Simulation summary

BiCdCs in P4/nmm, tetragonal / r2SCAN+rVV10 / colour parameter L*: 74 / redness (a*): -9 / b*: 4 / CIELAB chroma: 10
RaCo2(PO4)2 in R-3 / r2SCAN+U shifted to the HSE06 gap / long-wavelength refractive index: 1.74 / ion-clamped dielectric constant: 3.04 / index of refraction n for 589 nm light: 1.76 / long-wavelength birefringence: 0.010 / 589 nm birefringence: 0.011 / Abbe number V<sub>d</sub>: 55
MnMoSb in F-43m, cubic / DFT (r2SCAN) (remark: metallic, and in good metals electrons carry most of the heat) / ratio of bulk modulus to shear modulus: 2.48 / v<sub>l</sub>: 5.15 km s⁻¹ / shear-wave speed c<sub>s</sub>: 2.64 km s⁻¹ / average sound velocity: 2.95 km s⁻¹ / θ<sub>Debye</sub>: 342 K / theoretical minimum κ<sub>L</sub>: 0.88 W m-1 K-1
S<sub>2</sub>SnSr in R-3m, rhombohedral / PET-OMat-S (machine-learned potential) / ΔE<sub>f</sub>: -1.3 eV per atom